Crystal  Symmetry  Functional  Mean spin polarisation of the phonon-limited current [%]  Maximum spin polarization of the phonon-limited current over all directions [%]  Unsigned mean current spin polarisation with phonon scattering alone [%]  Lowest principal resistivity ρ_min at 300 K (phonon scattering only) [μΩ-cm]
Gd₂Os₃Al  P6₃/mmc, no. 194  DFT-PBEsol  19  21  19  154.24